Simulation summary

r²SCAN+rVV10 shifted to the HSE06 gap run on SrGdCuSe3 [Pnma] finished: computed excess of the optical onset over the energy gap = 0.38 eV, direct absorption onset at α = 10 μm⁻¹ = 3.14 eV, α_dir(589 nm) = 0.065 per μm, η_max of an ideal 0.5 μm thick solar cell (direct transitions only) = 13.0 %
RPBE run on Sc2Ni2In [I41/amd], (001) face (remark: on the Sc side of (001), next to Ni and Sc) finished: RPBE activation energy for N2* dissociation = 0.96 eV, RPBE energy barrier for dissociative chemisorption of N2(g) = 0.01 eV, RPBE dissociative adsorption energy of N2 (adjacent fragments) = -1.54 eV, ETS for N2 dissociation in RPBE = 0.01 eV